First-principles data

Task: estimate the PET-OMat corrected by r2SCAN, by thermodynamic integration result for Ni3In2Pb (P6/mmm, No. 191).
Answer: heat of fusion by a potential corrected by DFT 94.2 kJ/mol, ΔV/V on melting (DFT-corrected MLIP) 2.4 % and m.p. 950 K

Q: What does PET-MAD corrected by r2SCAN, by thermodynamic integration give for Sr2SnO4 (P42/ncm, No. 138)?
A: The heat of fusion by a potential corrected by DFT is 170.8 kJ/mol, the ΔV/V on melting (DFT-corrected MLIP) is 16.7 % and the m.p. is 2180 K.